First-principles data

formula & symmetry & functional & result \\
\hline
Ra$_8$Ga$_8$O$_{19}$ (radium gallium oxide) & C2/m & r²SCAN & total magnetic moment 0.00 μB/formula unit \\
SnBe$_2$SiP$_4$ & Pmn2$_1$ & r²SCAN+rVV10 & magnetic moment 0.00 μB per formula unit \\